β-magnesium pyrovanadate, at a temperature of 300 K by r2SCAN meta-GGA → lattice thermal conductivity along the a axis 2.6 W/(m·K), κ_lat (b axis) 2.6 W/(m·K), lattice thermal conductivity κl in the c direction 2.2 W/(m·K)
perovskite holmium orthochromite, at a temperature of 600 K by r²SCAN+U → lattice thermal conductivity along the a axis 4.7 W/(m·K), κ_lat (b axis) 4.2 W/(m·K), lattice thermal conductivity κl in the c direction 4.3 W/(m·K)
InBi2S4Cl (#12), at a temperature of 300 K by r²SCAN+rVV10 → lattice thermal conductivity (kL) 1.3 W/(m·K), lattice thermal conductivity without isotope scattering 1.3 W/(m·K), lattice thermal conductivity at a grain size of 100 nm 1.1 W/(m·K), thermal diffusivity α (lattice only) 0.77 mm²/s, CV/V 1.67 MJ/(m³ K), specific-heat-weighted anharmonic phonon linewidth in percent of frequency 4.2
GaInS3 (#169), at a temperature of 600 K by r2SCAN meta-GGA → lattice thermal conductivity along the a axis 1.6 W/(m·K), κ_lat (b axis) 1.6 W/(m·K), lattice thermal conductivity κl in the c direction 2.1 W/(m·K)
RhCaSr2O6 (#14), at a temperature of 300 K by r2SCAN meta-GGA → lattice thermal conductivity (kL) 2.4 W/(m·K), lattice thermal conductivity without isotope scattering 2.4 W/(m·K), lattice thermal conductivity at a grain size of 100 nm 1.9 W/(m·K), thermal diffusivity α (lattice only) 0.97 mm²/s, CV/V 2.47 MJ/(m³ K), specific-heat-weighted anharmonic phonon linewidth in percent of frequency 3.4
tetradymite (Bi2Te2S) (#166), at a temperature of 600 K by r²SCAN+rVV10 → lattice thermal conductivity (kL) 1.0 W/(m·K), lattice thermal conductivity without isotope scattering 1.0 W/(m·K), lattice thermal conductivity at a grain size of 100 nm 0.81 W/(m·K), thermal diffusivity α (lattice only) 0.79 mm²/s, CV/V 1.29 MJ/(m³ K), specific-heat-weighted anharmonic phonon linewidth in percent of frequency 7.1
half-Heusler BiPtCe, at a temperature of 300 K by r²SCAN+rVV10 → lattice thermal conductivity (kL) 3.0 W/(m·K), lattice thermal conductivity without isotope scattering 3.0 W/(m·K), lattice thermal conductivity at a grain size of 100 nm 2.0 W/(m·K), thermal diffusivity α (lattice only) 1.9 mm²/s, CV/V 1.53 MJ/(m³ K), specific-heat-weighted anharmonic phonon linewidth in percent of frequency 1.3
MoPO4 (Cmcm), at 300 K by r²SCAN+U → lattice thermal conductivity along the a axis 32 W/(m·K), κ_lat (b axis) 20 W/(m·K), lattice thermal conductivity κl in the c direction 25 W/(m·K)
BZBP (#31), at a temperature of 300 K by r2SCAN meta-GGA → lattice thermal conductivity (kL) 1.4 W/(m·K), lattice thermal conductivity without isotope scattering 1.5 W/(m·K), lattice thermal conductivity at a grain size of 100 nm 1.2 W/(m·K), thermal diffusivity α (lattice only) 0.70 mm²/s, CV/V 2.02 MJ/(m³ K), specific-heat-weighted anharmonic phonon linewidth in percent of frequency 2.9
molybdenum ferrite (#12), at a temperature of 300 K by r²SCAN+U → lattice thermal conductivity along the a axis 18 W/(m·K), κ_lat (b axis) 19 W/(m·K), lattice thermal conductivity κl in the c direction 19 W/(m·K)
Gd5Y3O12 (I212121), at 300 K by r2SCAN meta-GGA → lattice thermal conductivity (kL) 9.8 W/(m·K), lattice thermal conductivity without isotope scattering 9.8 W/(m·K), lattice thermal conductivity at a grain size of 100 nm 4.5 W/(m·K), thermal diffusivity α (lattice only) 4.4 mm²/s, CV/V 2.22 MJ/(m³ K), specific-heat-weighted anharmonic phonon linewidth in percent of frequency 1.5
BaFe2P2O8 (#1), at a temperature of 300 K by r²SCAN+U → lattice thermal conductivity (kL) 3.0 W/(m·K), lattice thermal conductivity without isotope scattering 3.0 W/(m·K), lattice thermal conductivity at a grain size of 100 nm 2.4 W/(m·K), thermal diffusivity α (lattice only) 1.3 mm²/s, CV/V 2.32 MJ/(m³ K), specific-heat-weighted anharmonic phonon linewidth in percent of frequency 2.4
LaCaNS (#160), at a temperature of 300 K by r2SCAN meta-GGA → lattice thermal conductivity (kL) 5.2 W/(m·K), lattice thermal conductivity without isotope scattering 5.2 W/(m·K), lattice thermal conductivity at a grain size of 100 nm 3.7 W/(m·K), thermal diffusivity α (lattice only) 2.9 mm²/s, CV/V 1.80 MJ/(m³ K), specific-heat-weighted anharmonic phonon linewidth in percent of frequency 2.2
Ba3Al2As4 (Pnma), at 300 K by r²SCAN+rVV10 → lattice thermal conductivity (kL) 1.2 W/(m·K), lattice thermal conductivity without isotope scattering 1.2 W/(m·K), lattice thermal conductivity at a grain size of 100 nm 0.85 W/(m·K), thermal diffusivity α (lattice only) 0.89 mm²/s, CV/V 1.35 MJ/(m³ K), specific-heat-weighted anharmonic phonon linewidth in percent of frequency 1.8
CsGa3Se2O6F6 (#186), at a temperature of 300 K by r2SCAN meta-GGA → lattice thermal conductivity (kL) 2.4 W/(m·K), lattice thermal conductivity without isotope scattering 2.4 W/(m·K), lattice thermal conductivity at a grain size of 100 nm 1.8 W/(m·K), thermal diffusivity α (lattice only) 1.1 mm²/s, CV/V 2.20 MJ/(m³ K), specific-heat-weighted anharmonic phonon linewidth in percent of frequency 2.3